Calculated properties

## alpha-SnO [P4/nmm], sheet, 2 layers
PBE+D3 results
cleavage energy: 0.42 J m⁻²

## AgCdSb3 [I4mm], sheet, 1 layer
LDA results
cleavage energy: 0.46 J m⁻²

## GaTe (gallium telluride) [R3m], 2D form, 3-layer stack
PBE+D3(BJ) results
cleavage energy: 0.33 J m⁻²

## C (carbon) [R-3m], 2D form, 3-layer stack
rVV10 results
remark: doubtful: the cell's symmetry or starting geometry may have kept it from a lower structure
cleavage energy: 0.44 J m⁻²

## 1T-platinum diselenide, 2D form, 1 layer thick
vdW-DF-C09 results
cleavage energy: 0.49 J m⁻²

## MoSeTe [P-3m1], 2D form, 3-layer stack
vdW-DF-cx results
cleavage energy: 0.42 J m⁻²

## 1T-tin diselenide [P-3m1], 2D form, 1 layer thick
SevenNet-l3i5+D3(BJ) (machine-learned potential) results
cleavage energy: 0.34 J m⁻²

## As4P3I3 [Cm], sheet, 4 layers
PET-OMat-S+D3(BJ) (machine-learned potential) results
cleavage energy: 0.40 J m⁻²

## CGe2O2 [I-4m2], 2D form, 3-layer stack
PBE+D3(BJ) results
cleavage energy: 0.38 J m⁻²

## SiS2 (silicon disulfide) [P42/nmc], 2D form, 4-layer stack
PBE+D3(BJ) results
cleavage energy: 0.33 J m⁻²

## beta-zirconium nitride chloride, 2D form, 2-layer stack
PBE+D3(BJ) results
cleavage energy: 0.29 J m⁻²

## HfS2Se2Ti [P2/m], 2D form, 2-layer stack
r2SCAN+D3(BJ) results
cleavage energy: 0.38 J m⁻²